r2SCAN meta-GGA run on lutetium yttrium cobalt carbide (LuYCo₂C₂) (No. 115) finished: calculated VBM–CBM gap = 0.00 eV
r2SCAN+rVV10 run on ordered Rb₀.₅Na₀.₅HgI₃ (No. 146) finished: ΔE_hull = 58 meV per atom, E_coh = 2.00 eV/atom, ρ = 4.93 g/cc, energy of formation including the spin-orbit interaction = -0.781 eV/atom
GGA-PBEsol run on Mg₁₄GaSn intermetallic (No. 38), V_Mg× defect (site 5 of 7), vs. pure elements, 32 atoms/cell finished: E_f = 0.74 eV
HSE06 with spin–orbit coupling run on calcium zinc antimonide (Ca₂ZnSb₂) (No. 36), free carriers (electrons) finished: thermopower at 900 K for a doping level of 1e+18 cm⁻³ = -178 uV/K, thermopower at 900 K for a doping level of 1e+19 cm⁻³ = -312 uV/K, thermopower at 900 K for a doping level of 1e+20 cm⁻³ = -150 uV/K
r2SCAN+U run on lithium iron hafnium oxide (Li₄FeHfO₆) (No. 5) finished: effective electron mass in the b direction = 3.1 m_e, effective mass of electrons at an angle of 7° to the crystallographic c axis = 3.6 m_e, electron effective mass m* along a direction tilted 7° from the reciprocal axis a* = 8.7 m_e
r2SCAN meta-GGA run on FeB-type YbAg finished: N_5d(EF) of Yb in states/(eV·Yb atom) = 0.58, N_4f(EF) of Yb in states/(eV·Yb atom) = 0.71, N_4d(EF) of Ag in states/(eV·Ag atom) = 0.030
r2SCAN meta-GGA run on YCd3 (Fm-3m) finished: λep = 0.33, share of the total EPC constant due to the three lowest-frequency phonon branches = 52 %, SC transition temperature (Tc) = 0.00 K, anisotropic superconducting transition temperature = 0.00 K, electronic specific heat coefficient γ including electron-phonon enhancement = 3.8 mJ/(K² mol of formula units), sum of the spin-up and spin-down DOS at the Fermi energy = 0.30 per eV per atom
r2SCAN with spin–orbit coupling run on BaTi6O13 (P-1), holes finished: thermopower at 900 K for a doping level of 1e+18 cm⁻³ = 812 uV/K, thermopower at 900 K for a doping level of 1e+19 cm⁻³ = 614 uV/K, thermopower at 900 K for a doping level of 1e+20 cm⁻³ = 416 uV/K, thermopower at 900 K for a doping level of 1e+21 cm⁻³ = 223 uV/K